| formula | symmetry | functional | result |
|---|---|---|---|
| rubidium lead copper fluoride (Rb₂PbCuF₆) | I4/m | r²SCAN | unit cell volume (Z = 2) 344.6 Å³ |
| scandium nickel phosphide (ScNi₈P₂) | C2/m | MACE-MPA-0 (machine-learned potential) | unit cell volume (22 atoms) 261.7 Å³ |